Calculated properties

r²SCAN run on Ag5In [Amm2] finished: permittivity at 633 nm (ε1) = -20, permittivity at 633 nm (ε2) = 10
r²SCAN run on Mo5B2As [No. 140] finished: permittivity at 633 nm (ε1) = -10, permittivity at 633 nm (ε2) = 16